Simulation summary

## tetragonal HfGeTe (space group P4/nmm, #129)
DFT-r2SCAN results
phonon-limited resistivity at 300 K: 16.0 μΩ cm

## tetragonal BaCuAgAs$_{2}$ (space group I$\bar{4}$m2, #119)
DFT-r2SCAN results
resistivity times mean free path along worst axis: 37.2 ×10⁻¹⁶ Ω m²